{"formula": "Ca3MgO4", "sg": "No. 65", "case": "interstitial S", "xc": "r2SCAN, against HSE06's band edges", "position of the defect's donor level below E_CBM [eV]": 3.99, "acceptor level above the VBM [eV]": 4.29, "ionisation energy of the defect's deepest level with respect to the closer band edge [eV]": 1.62}
{"formula": "amorphous TiO (atomic ratio Ti:O = 33.3:66.7)", "case": "interstitial Cl, mean over sites", "xc": "hybrid DFT (HSE06)", "remark": "this method missed its lab check; a learned potential made the glass", "E_vert(0→+1) referenced to the valence band maximum [eV]": 0.20, "vertical defect level below E_c, charge state 0 to +1 [eV]": 4.04, "E_vert(0→-1) referenced to the valence band maximum [eV]": 3.12, "vertical defect level below E_c, charge state 0 to -1 [eV]": 1.12}
{"formula": "Ba3Ag2S4", "sg": "No. 12", "case": "n-type conduction", "xc": "r2SCAN with spin–orbit coupling", "maximum S²σ/τ at 300 K for abs(S) ≥ 100 μV/K [×10¹⁰ W/(m K² s)]": 6.9}
{"formula": "GaN", "case": "defect pair of Sc replacing Ga and a native Ga interstitial", "xc": "hybrid DFT (HSE06)", "remark": "the host may rearrange around Sc_Ga–Ga_i(-1)", "E_bind ((Sc_Ga-Ga_i)^{-1} from Sc_Ga^{0} + Ga_i^{+1} + 2 e⁻, positive means attraction) [eV]": 0.80}
{"formula": "L12 VRh3(100)/cubic CaO(100)", "xc": "r2SCAN+rVV10 with HSE06 band edges", "remark": "this method failed a lab check: a barrier's change between two metals on one substrate", "Schottky barrier to the conduction band [eV]": 1.59, "Schottky barrier to the valence band [eV]": 3.72}
{"formula": "Ta2VCdP2S2", "sg": "No. 166", "xc": "DFT (r2SCAN)", "maximum on-site magnetic moment [μ_B]": 1.29, "μ_0M_s [T]": 0.00, "absolute DOS spin polarization at E_F [%]": 0.00, "magnetic energy difference ΔE = E_other − E_FM (lowest-energy other order) [meV per magnetic atom]": -77}
{"formula": "Sc3GaS6", "sg": "No. 36", "xc": "DFT (r2SCAN)", "mean Bader basin volume V_Bader of Sc [Å^3]": 10.5, "mean Bader basin volume V_Bader of Ga [Å^3]": 12.4, "mean Bader basin volume V_Bader of S [Å^3]": 25.9}
{"formula": "Mg6ZnGa2", "sg": "No. 12", "xc": "DFT (r2SCAN)", "K_0 [GPa]": 48}
{"formula": "NaLiSrBr4", "sg": "No. 8", "case": "at 3 GPa", "xc": "hybrid DFT (HSE06)", "lowest ω_opt(Γ) (< 0 if imaginary) [cm-1]": 34.25}
{"formula": "UTiCl6", "sg": "No. 12", "xc": "hybrid DFT (HSE06)", "largest unsigned sphere-projected magnetic moment among uranium sites [μ_B]": 2.06, "largest unsigned sphere-projected magnetic moment among titanium sites [μ_B]": 1.36}
{"formula": "Zr3N4", "sg": "No. 62", "case": "native N interstitial", "xc": "r2SCAN with HSE06 band edges", "remark": "further charges may be stable", "number of unpaired spins in charge state +3": 0.00, "number of unpaired spins in charge state +2": 1, "number of unpaired spins in charge state +1": 0.00, "number of unpaired spins in charge state -1": 0.00, "number of unpaired spins in charge state -3": 0.00}
{"formula": "C8H8I2", "sg": "No. 14", "xc": "r2SCAN+rVV10", "mean atoms-in-molecules (AIM) charge on C [e]": -0.06, "mean atoms-in-molecules (AIM) charge on H [e]": 0.07, "mean atoms-in-molecules (AIM) charge on I [e]": -0.03}
{"formula": "SrPd4In2", "sg": "I4/mcm", "xc": "DFT (r2SCAN)", "magnitude of the Pd quadrupole coupling constant [MHz]": 102, "Pd NQR frequency ν_NQR (highest line) [MHz]": 29.4, "electric field gradient V_zz at In [×10²¹ V/m²]": 11.6, "(V_xx − V_yy)/V_zz at the In site": 0.14, "magnitude of the In quadrupole coupling constant [MHz]": 216, "In NQR frequency ν_NQR (highest line) [MHz]": 35.9}
{"formula": "ordered ScAl0.5In0.5Se3", "sg": "No. 8", "xc": "r2SCAN+D3(BJ)", "V/N [Å^3/atom]": 25}
{"formula": "La3ScSi2", "sg": "Immm", "xc": "DFT (r2SCAN)", "on-site magnetic moment m_Sc [μ_B]": 0.34, "on-site magnetic moment m_Si [μ_B]": -0.05}
{"formula": "FeCr2Ti3(PO4)6", "sg": "No. 1", "xc": "r2SCAN+U", "B/G ratio": 2.43, "longitudinal wave speed c_L [km/s]": 7.65, "shear sound velocity [km/s]": 3.94, "mean sound velocity v_m [km/s]": 4.42, "θ_D [K]": 569, "minimal lattice thermal conductivity (k_min) [W/m·K]": 1.6}